{"formula": "VHfSr2O6", "sg": "C2/m", "xc": "r2SCAN+U and HSE06", "ε(0)": 47.2}
{"formula": "orthorhombic silver rhodanide", "xc": "r²SCAN", "ε(0)": 7.4}
{"formula": "ordered In0.5GaAl0.5O3", "sg": "R-3", "case": "(0001) plane strained biaxially by +1.5%, remaining dimensions unchanged", "xc": "r²SCAN", "ε(0)": 14.0}
{"formula": "ordered CaLaAgSe0.5S2.5", "sg": "Cm", "xc": "r²SCAN", "remark": "doubtful", "ε(0)": 16.7}